Calculated properties

Compound; Space group; System; lab value; Theory; Result
orthorhombic SrS₃; Aea2, No. 41; lutetium at the strontium position (LuSr), 25% Lu; -; r²SCANh; "theoretical widest gap near the Fermi level 0.985 eV; theoretical gap between filled and empty levels 0.985 eV; net spin moment of the cell 1 μB; largest spin moment on one atom 0.208 μB"
monoclinic Cs₃BP₂; C2/c, No. 15; -; -; RS-DDH; "theoretical widest gap near the Fermi level 2.995 eV; theoretical gap between filled and empty levels 2.995 eV"
InN; F-43m; -; band gap = 0.61 eV (zincblende, direct); HSE06; "theoretical widest gap near the Fermi level 0.501 eV; theoretical gap between filled and empty levels 0.501 eV"
rhombohedral K₄CdBr₆; R3̄c, No. 167; neutral potassium interstitial (Kᵢ), 44-atom cell; -; HSE06; "theoretical widest gap near the Fermi level 3.245 eV; theoretical gap between filled and empty levels 0.891 eV; net spin moment of the cell 1 μB; largest spin moment on one atom 0.329 μB"